DFT results

ZrSe3 (space group P21/m); r2SCAN+D4; cell volume (Z = 2): 194.9 Å³; volume per atom: 24.36 Å³
NaCNS (space group Pnma); r2SCAN+D3(BJ); cell volume: 290.3 Å³; number of formula units Z: 4
Mg2InY3Zn3 (space group Amm2); PET-OMAD-S (machine-learned potential); cell volume (Z = 2): 390.2 Å³
HfTaIn4 (space group P4/mmm); DFT-r2SCAN; cell volume (Z = 1): 133.8 Å³
wurtzite SiGe (space group P63mc); MACE-MPA-0 (machine-learned potential); cell volume: 87.49 Å³; number of atoms in the cell: 4; volume per atom: 21.87 Å³
Ga8P4As3Sb (space group P3m1); GFN1-xTB (tight binding); cell volume (16 atoms): 380.4 Å³
MgZnSeTe (space group R3m); SevenNet-l3i5 (machine-learned potential); cell volume (hexagonal axes): 342.0 Å³; number of atoms in the cell: 12
ZnPtS2 (space group P42/mmc); DFT-r2SCAN; cell volume: 153.4 Å³; number of atoms in the cell: 8
Hg3ZnSeTe3 (space group Pm); HSE03; cell volume (8 atoms): 258.8 Å³; volume per atom: 32.35 Å³
GaAlAs2 (space group Pmn21); GFN1-xTB (tight binding); cell volume (8 atoms): 182.4 Å³
Li3Ga (space group P63/mmc); DFT-r2SCAN; cell volume (Z = 2): 131.7 Å³; volume per atom: 16.46 Å³
ZrNi4As2 (space group P42/mnm); r2SCAN+rVV10; cell volume: 182.4 Å³; number of atoms in the cell: 14
SrAuCdGe2 (space group I-4m2); DFT-PBEsol; cell volume (Z = 2): 217.5 Å³
ScTi3O6 (space group C2/m); r2SCAN+U; cell volume: 462.8 Å³; number of atoms in the cell: 40; volume per atom: 11.57 Å³
Rb2BaTa2O7 (space group I4/mmm); DFT-r2SCAN; cell volume: 369.6 Å³; number of formula units Z: 2; volume per atom: 15.40 Å³
Ti2Al4C5 (space group R-3m); DFT-r2SCAN; cell volume (hexagonal axes): 360.7 Å³; number of atoms in the cell: 33
Al4AsN3 (space group Cm); DFT-r2SCAN; cell volume (16 atoms): 207.9 Å³
Dy2NiMnO6 (space group P21/c); r2SCAN+U; cell volume (Z = 2): 216.0 Å³; volume per atom: 10.80 Å³
Ba7TiO2(O2)7 (space group Cm); DFT-PBEsol; cell volume (Z = 2): 765.6 Å³
Se5S (space group P2/c); rev-vdW-DF2; cell volume: 296.5 Å³; number of atoms in the cell: 12
WNi2 (space group P6/mmm); DFT-HSE06; cell volume: 35.88 Å³; number of atoms in the cell: 3
Sr2MgIrO6 (space group Fm-3m); SevenNet-l3i5 (machine-learned potential) (remark: not the ground state); cell volume: 506.3 Å³; number of formula units Z: 4
ScCo3Be2 (space group P6/mmm); DFT-PBE; cell volume (6 atoms): 69.36 Å³; volume per atom: 11.56 Å³
HfCu2Ag (space group Fm-3m); DFT-r2SCAN; cell volume (Z = 4): 241.9 Å³; volume per atom: 15.12 Å³